{"formula": "CoAgBr2", "sg": "R3m, no. 160", "xc": "PBE", "unit cell volume (hexagonal axes, 12 atoms) [Å³]": 301.3}
{"formula": "Ni6InSb", "sg": "P-6m2, no. 187", "xc": "LDA", "unit cell volume [Å³]": 96.54, "number of formula units Z": 1, "volume per atom [Å³]": 12.07}
{"formula": "Zn3PI3", "sg": "Pm, no. 6", "xc": "r2SCAN", "unit cell volume (7 atoms) [Å³]": 210.3}
{"formula": "EuPd3Si2", "sg": "P6/mmm, no. 191", "xc": "PBE", "unit-cell volume [Å³]": 106.6, "number of atoms in the cell": 6, "volume per atom [Å³]": 17.76}
{"formula": "Pt6SnPb5", "sg": "R32, no. 155", "xc": "PBEsol", "unit-cell volume (hexagonal axes, 36 atoms) [Å³]": 776.7}
{"formula": "Au4Te2SeS", "sg": "Cm, no. 8", "xc": "HSE03+SOC", "remark": "doubtful: it relaxed to a cell whose proportions differ from the given one's by over 8%", "unit-cell volume [Å³]": 423.6, "number of formula units Z": 2, "volume per atom [Å³]": 26.47}
{"formula": "Hf2PdNi3Al2", "sg": "P3m1", "xc": "PBEsol", "cell volume (Z = 1) [Å³]": 117.2}
{"formula": "ScHf3N4", "sg": "Cmmm, no. 65", "xc": "r2SCAN", "conventional cell volume (Z = 2) [Å³]": 184.2}
{"formula": "LaCuOTe", "sg": "P4/nmm", "xc": "PBE", "unit cell volume (Z = 2) [Å³]": 165.5}
{"formula": "hcp iron", "sg": "P6_3/mmc, no. 194", "xc": "PBEsol", "volume of the conventional unit cell (2 atoms) [Å³]": 19.59}
{"formula": "Na3SeF", "sg": "Pm-3m", "xc": "SevenNet-l3i5 (machine-learned potential)", "unit cell volume (Z = 1) [Å³]": 91.38, "volume per atom [Å³]": 18.28}
{"formula": "Ru2SnGe2", "sg": "P-4c2", "xc": "r2SCAN", "volume of the unit cell (Z = 4) [Å³]": 336.2, "volume per atom [Å³]": 16.81}
{"formula": "LaPb", "sg": "I4_1/amd, no. 141", "xc": "PET-OMat-S (machine-learned potential)", "volume of the conventional unit cell [Å³]": 259.9, "number of formula units Z": 4}
{"formula": "InGaAs2", "sg": "P3m1, no. 156", "xc": "PET-OMAD-S+D3(BJ) (machine-learned potential)", "unit cell volume [Å³]": 98.70, "number of formula units Z": 1}
{"formula": "ScV2B6", "sg": "P6/mmm", "xc": "LAK", "unit-cell volume [Å³]": 77.14, "number of formula units Z": 1, "volume per atom [Å³]": 8.571}
{"formula": "K2CdVCl6", "sg": "Fm-3m", "xc": "r2SCAN+U+rVV10", "unit cell volume [Å³]": 1029, "number of formula units Z": 4}